DFT results

With DFT-r2SCAN, we obtain for Zr4Ag (C2/m) an E above hull of 73 meV per atom, an energy of cohesion of 5.11 eV/atom, a density of states at the Fermi energy of 1.05 per eV per atom, an unrenormalized Sommerfeld coefficient γ_0 of 12.40 mJ/(mol K²) and a ρ_calc of 7.14 g/cm³.